Calculated properties

According to HSE06 hybrid DFT, trigonal zirconium(IV) molybdate (space group P-3m1) has a theoretical direct gap E_g^dir of 4.78 eV, a mass density of 3.50 g cm⁻³ and an energy relative to competing phases of -45 meV atom⁻¹. Experiment gives ZrMo2O8 (monoclinic, C2/c) a density of 4.771 g/cm³ (powder, X-ray density, X-ray diffraction).
At the PET-OMat-S (machine-learned potential) level, the zirconium cobalt arsenide ZrCoAs (space group F-43m) shows a minimum optical phonon frequency ω_min at the Γ point (imaginary modes negative) of 210.0 1/cm, a mean κ_lat (T = 300 K) of 18.84 W/(m·K) and a direction-averaged lattice contribution to the thermal conductivity at 300 K with every element isotopically pure of 19.43 W/(m·K).
According to r2SCAN with independent particles and HSE06's gap, where absorption reaches 1 per μm, LaB2O4Cl (space group C2) (gap: HSE06, wavelength: 589, thickness: 500) has a photon energy at α = 1 × 10⁴ cm⁻¹ of 6.69 eV.
According to DFT (PBE), germanium(IV) oxide (GeO2) (space group I-43m) has a magnetic moment of 0.00 μ_B/atom.
At the r2SCAN meta-GGA level, KNi5 (space group P6/mmm) shows a magnetic moment of 0.57 μ_B/atom.
According to r2SCAN+rVV10, stannous iodide (SnI2) (space group Pnma) has a mass density of 5.34 g cm⁻³, an energy relative to competing phases of 6 meV atom⁻¹ and a cohesive energy E_c of 2.64 eV per atom. Experiment gives SnI2 (C2/m) a cohesive energy of 2.27 eV per atom (heats of formation). Experiment gives SnI2 (monoclinic, C2/m) a density of 5.28 g/cm³.
According to DFT (PBE), the lithium beryllium hydride LiBeH3 (space group Pnma) has a mass density of 1.01 g cm⁻³, an energy relative to competing phases of 107 meV atom⁻¹ and a cohesive energy E_c of 2.55 eV per atom.
At the DFT (PBEsol) level, CsRb2Cl3 (space group P-3m1) shows an ε(0) of 8.3.
At the r2SCAN meta-GGA level, the lutetium thorium silicide LuTh2Si6 (space group P6/mmm) shows a magnetic moment of 0.00 μ_B/atom.
At the r2SCAN meta-GGA level, intermetallic RhPdZn2 (space group Fm-3m) shows a mass density of 10.43 g cm⁻³, a cohesive energy E_c of 3.68 eV per atom and a density of states at the Fermi energy of 0.24 per eV per atom.
According to r2SCAN meta-GGA, the rubidium thallium silver sulfide Rb2TlAgS2 (space group C2) has a theoretical energy gap of 2.24 eV.
According to PET-OMAD-S (machine-learned potential), intermetallic LiPt5 (space group P6/mmm) has an average volume per atom of 17.2 Å^3/atom.
According to r2SCAN+rVV10, the lithium scandium selenide LiScSe2 (space group I41/amd) has a theoretical direct gap E_g^dir of 1.23 eV.
At the DFT (PBE) level, YCo2 (space group P4/nmm) shows a mass density of 6.55 g cm⁻³, an energy relative to competing phases of 114 meV atom⁻¹, a cohesive energy E_c of 4.82 eV per atom and a density of states at the Fermi energy of 1.20 per eV per atom.
At the r2SCAN meta-GGA level, the magnesium tungsten oxide Mg2W3O8 (space group P63mc) shows a ΔE_f of -2.42 eV per atom.
At the r2SCAN+rVV10 level, the lithium iron selenide LiFeSe2 (space group Pc) shows a mass density of 4.03 g cm⁻³ and a cohesive energy E_c of 3.64 eV per atom.
At the r2SCAN meta-GGA level, the lanthanum silver ruthenium oxide La2AgRuO6 (space group Pnnm) shows a mass density of 6.36 g cm⁻³ and a cohesive energy E_c of 5.69 eV per atom.
According to RPBE, O-site N (site 3 of 3) in ordered Mg0.75Zn0.25O (space group P4/mmm) (+1.6% (001) epitaxial strain, dopant fraction 1/16) (remark: doubtful: the moment doesn't fit the electron count, so bands are partly filled on this k-mesh) has a total magnetization of the cell of 0.630 μB and a largest local magnetic moment (spin contribution) of 0.222 μB.
At the DFT (PBEsol) level, Pb3Zn17S17 (space group P3m1) shows a mass density of 5.02 g cm⁻³ and a density of states at the Fermi energy of 0.04 per eV per atom.
At the DFT (PBEsol) level, ordered In0.5Al0.5P0.5Sb0.5 (space group Pmm2) shows a length of lattice vector a of 4.205 Å, a unit-cell parameter b of 4.274 Å, a lattice constant c of 6.004 Å, a mass density of 4.532 g cm⁻³, an average distance from each atom to its closest neighbor of 2.522 Å and a shortest bond length from Al to its first coordination sphere of 2.437 Å.
At the r2SCAN meta-GGA level, the sodium palladium silicide NaPd3Si2 (space group Imm2) shows an average volume per atom of 16.3 Å^3/atom.
At the r2SCAN meta-GGA level, arsenopyrite-type FeAsSe (non-spin-polarized) shows a mass density of 7.40 g cm⁻³ and a cohesive energy E_c of 3.56 eV per atom. When FeAsSe (arsenopyrite type, P21/c) is measured, the density is 7.24 g/cm³ (298 K, X-ray density).
According to r2SCAN meta-GGA, intermetallic MgZr3Fe8 (space group P-4m2) has a ΔE_f of -0.13 eV per atom.
At the PBE+D3(BJ) level, a sheet of ReSTe (space group R3m) (1 layer) shows an energy of cleavage of 0.68 J/m².
At the r2SCAN meta-GGA level, MgBCH (space group P2/m) shows a ΔE_f of -0.23 eV per atom.
At the r2SCAN meta-GGA level, intermetallic CoRhPdZn (space group F-43m) shows an average volume per atom of 13.5 Å^3/atom.
According to r2SCAN meta-GGA, the strontium cerium nitride SrCeN2 (space group R-3m) has a mass density of 6.19 g cm⁻³, an energy relative to competing phases of -115 meV atom⁻¹ and a cohesive energy E_c of 5.24 eV per atom.
At the r2SCAN meta-GGA level, InP3 (space group R-3m) shows a magnetic moment of 0.00 μ_B/atom.
At the r2SCAN meta-GGA level, the lutetium thallium boride Lu3TlB (space group Pm-3m) shows a rigidity modulus of 52 GPa and a modulus of elasticity of 125 GPa.
At the r2SCAN meta-GGA level, LiSi6S (space group R-3m) shows a ΔE_f of -0.34 eV per atom.
At the RPBE against the same mixture level, the osmium boride Os4B5 (space group P63/mmc) (compare: mixture) shows an E_RPBE(compound) − E_RPBE(competing-phase mixture) of -6 meV atom⁻¹.
At the r2SCAN+D4 level, Al2TaO5F (space group C2/m) shows a magnetic moment of 0.00 μ_B/atom.